Calculated properties

Formula	Symmetry	Method	Result
Hf2InN	R3m	r2SCAN	volume of the unit cell (hexagonal axes) 201.2 Å³; number of atoms in the cell 12
ScNi6P4	P-6m2	r2SCAN	unit cell volume 129.9 Å³; number of atoms in the cell 11
HfPdGe (hafnium palladium germanide)	P6₃mc	optB86b-vdW	cell volume (6 atoms) 104.5 Å³; volume per atom 17.41 Å³
WCoP	P-62m	r2SCAN	conventional cell volume 108.0 Å³; number of formula units Z 3
La₆IrO₁₂ (lanthanum iridium oxide)	R3̄	r2SCAN	conventional cell volume (hexagonal axes) 913.7 Å³; number of atoms in the cell 57; volume per atom 16.03 Å³
Ta₄V₄GaGe₃ (tantalum vanadium gallium germanide)	P2/m	PET-OMat-S (machine-learned potential)	cell volume 184.1 Å³; number of atoms in the cell 12
SnSi₃C₄	P3m1	PET-MAD-S 1.6 (machine-learned potential)	cell volume 94.05 Å³; number of formula units Z 1
PbSi3Te4	Pm-3m	r2SCAN+rVV10	volume of the conventional unit cell 216.9 Å³; number of atoms in the cell 8; volume per atom 27.11 Å³
HfZrCrN3	P3m1	PET-OMat-S (machine-learned potential)	volume of the unit cell 64.81 Å³; number of formula units Z 1
Rh2PtCu2Al3	Cmm2	vdW-DF3-opt2	volume of the conventional unit cell (Z = 2) 216.6 Å³
intermetallic TaNbWZn	I4/mmm	PET-OMat-S (machine-learned potential)	unit-cell volume 268.4 Å³; number of atoms in the cell 16
ZrIr₃B (zirconium iridium boride)	Pm3̄m	PBE	unit cell volume 72.65 Å³; number of formula units Z 1; volume per atom 14.53 Å³
Li₂BaSnSe₄ (lithium barium tin selenide)	I4̄2m	r2SCAN+rVV10	volume of the unit cell (Z = 2) 428.3 Å³; volume per atom 26.77 Å³
ScCuAl₄Ge₂ (scandium copper aluminum germanide)	R3̄m	PBEsol	volume of the unit cell (hexagonal axes) 422.6 Å³; number of atoms in the cell 24
BaMo₂(P₂O₇)₂	C2/c	r2SCAN+U	volume of the unit cell (84 atoms) 1115 Å³
SmAgO₂ (samarium silver oxide)	R3̄m	HSEsol	cell volume (hexagonal axes, 12 atoms) 207.4 Å³; volume per atom 17.28 Å³
Li5Lu2B2	P-6m2	PBE	unit-cell volume (9 atoms) 170.8 Å³; volume per atom 18.98 Å³
Sn₂BiNbO₆ (tin bismuth niobium oxide)	Pmm2	rVV10	cell volume V (Z = 1) 170.5 Å³
SiMnSe₄	C2/m	rVV10	cell volume V (Z = 2) 258.6 Å³
GaGeSiP	R3m	r2SCAN	volume of the conventional unit cell (hexagonal axes, 12 atoms) 249.0 Å³
intermetallic Hf₂Re	P6₃/mmc	PBE	conventional cell volume 116.4 Å³; number of formula units Z 2; volume per atom 19.40 Å³
GaSi3C3N	Pm	r2SCANh	unit cell volume 83.60 Å³; number of atoms in the cell 8; volume per atom 10.45 Å³
ordered OsAs₀.₅P₁.₅	Pm	r2SCAN	volume of the conventional unit cell 92.04 Å³; number of atoms in the cell 6
CuMg₁₅S₁₆ (copper magnesium sulfide)	I4/mmm	r2SCANh	cell volume V 1120 Å³; number of atoms in the cell 64; volume per atom 17.50 Å³